First-principles data

Compound	Space group	System	Method	Remark	Result
CuGaOS	P21/c	Cu on Ga's site	HSE	-	trap level E_t − E_v (−/2−) 1.24 eV; trap depth E_c − E_t (−/2−) 0.09 eV
Pb5O4(SO4)	P21/c	F on O's site, site 4e at 0.14 0.67 0.21	DD-RSH-CAM	-	trap level E_t − E_v (+/−) 3.65 eV; trap depth E_c − E_t (+/−) 0.61 eV
Ag₃NbSe₂S₂	Cmm2, No. 35	Pm at the Ag position (Pm_Ag), crystallographic site 4c, frac. coords. [0.25, 0.25, 0.5]	r²SCAN+rVV10 with HSE06 band edges	further charges may be stable; 4f levels left out	trap level E_t − E_v (2+/+) 0.54 eV; trap depth E_c − E_t (2+/+) 1.74 eV; trap level E_t − E_v (+/0) 1.27 eV; trap depth E_c − E_t (+/0) 1.02 eV
zircon (ZrSiO₄)	-	P-N pair (P_Si–N_O)	r²SCAN	the host may rearrange around N_O–P_Si(+3)	trap level E_t − E_v (3+/2+) -0.25 eV
Sr₆Y₂Al₄O₁₅	C2, No. 5	N at the O position (N_O), Wyckoff site 2a, x = 0, y = 0.5, z = 0	r²SCAN with HSE06 band edges	-	trap level E_t − E_v (+/0) 1.53 eV; trap depth E_c − E_t (+/0) 4.19 eV; trap level E_t − E_v (0/−) 2.34 eV; trap depth E_c − E_t (0/−) 3.38 eV
BaLaAuTeSe₂	Cmcm, No. 63	Zr at the La position (Zr_La)	r²SCAN+rVV10 with HSE06 band edges	further charges may be stable	trap level E_t − E_v (+/0) 1.13 eV; trap depth E_c − E_t (+/0) 0.63 eV
brownmillerite Sr₂In₂O₅	Ima2, No. 46	In on the Sr site (In_Sr)	HSE	-	trap level E_t − E_v (+/0) 2.28 eV; trap depth E_c − E_t (+/0) 0.03 eV
MgCN2	P63/mmc	interstitial N	DD-RSH-CAM	further charges may be stable	trap level E_t − E_v (+/0) 1.30 eV; trap depth E_c − E_t (+/0) 5.32 eV; trap level E_t − E_v (0/−) 3.54 eV; trap depth E_c − E_t (0/−) 3.07 eV; trap level E_t − E_v (−/3−) 4.88 eV; trap depth E_c − E_t (−/3−) 1.74 eV